| Crystal | Symmetry | Theory | Remark | Result |
|---|---|---|---|---|
| AlGa4LuP6 | P3m1 | r2SCAN meta-GGA | - | unit cell volume 259.3 Å³; number of atoms in the cell 12 |
| α-BrNZr | - | r²SCAN+D3(BJ) | - | volume of the conventional unit cell (6 atoms) 128.9 Å³; volume per atom 21.48 Å³ |
| RbSb5V3 | P6/mmm | r²SCAN+rVV10 | - | volume of the conventional unit cell (9 atoms) 237.2 Å³ |
| Ge2SiSn | Pmn21 | r2SCAN meta-GGA | - | conventional cell volume 199.7 Å³; number of atoms in the cell 8 |
| AgAlO2 | Pna21 | DFT (PBEsol) | - | cell volume V 201.0 Å³; number of atoms in the cell 16 |
| LiNaNbO6Ta | R3 | DFT (PBEsol) | - | cell volume V (hexagonal axes) 358.6 Å³; number of atoms in the cell 30 |
| KLiTe2 | Pnma | r²SCAN+rVV10 | - | volume of the unit cell 509.0 Å³; number of atoms in the cell 16 |
| Co3Ni3Ru2Ta2Ti2 | P1 | r2SCAN meta-GGA | - | volume of the conventional unit cell 156.2 Å³; number of atoms in the cell 12; volume per atom 13.01 Å³ |
| MgPdGa | Pnma | DFT (PBEsol) | - | unit cell volume 194.9 Å³; number of formula units Z 4 |
| Cu5FeS4 | R3m | r2SCAN meta-GGA | - | volume of the conventional unit cell (hexagonal axes, 60 atoms) 961.2 Å³ |
| Mo3Nb4Ru2 | P-3m1 | r²SCAN+rVV10 | - | unit cell volume 144.4 Å³; number of atoms in the cell 9; volume per atom 16.04 Å³ |
| Cd4SSe3 | Cm | Stillinger-Weber (force field) | - | cell volume (16 atoms) 431.2 Å³ |
| Nb2CSi | P63/mmc | mBEEF | - | unit cell volume 109.2 Å³; number of formula units Z 2 |
| Ga4SSe2Te | Pm | DFT-LDA | - | unit cell volume 197.3 Å³; number of atoms in the cell 8 |
| Li4CeSn2 | R-3m | r²SCAN+rVV10 | - | cell volume (hexagonal axes, Z = 3) 465.1 Å³ |
| Co6NbTi5 | Immm | SevenNet-l3i5 (machine-learned potential) | doubtful: it relaxed to a cell whose proportions differ from the given one's by over 8% | cell volume V 321.9 Å³; number of formula units Z 2 |
| Pd2CuZn | P4mm | DFT-LDA | - | cell volume (Z = 1) 51.38 Å³ |
| La2NiSe | Cmcm | r²SCAN+rVV10 | - | cell volume V (Z = 4) 413.3 Å³ |
| Bi2O7Ru | P21 | r²SCAN+rVV10 | - | volume of the conventional unit cell (20 atoms) 291.0 Å³ |
| AsIn2P | P-4m2 | r2SCAN meta-GGA | - | unit-cell volume (8 atoms) 216.7 Å³ |
| Al3N5ZnZr | R3m | r²SCAN+rVV10 | - | volume of the unit cell (hexagonal axes, 60 atoms) 667.8 Å³ |
| Al2LaPdPt | P4/nmm | DFT (PBEsol) | - | unit cell volume (10 atoms) 191.4 Å³; volume per atom 19.14 Å³ |
| Br5Rh2Te | C2/m | r²SCAN+D4 | - | unit cell volume 825.6 Å³; number of atoms in the cell 32 |
| HfO4Ti | P-4m2 | DFT (PBEsol) | - | unit cell volume 61.87 Å³; number of atoms in the cell 6; volume per atom 10.31 Å³ |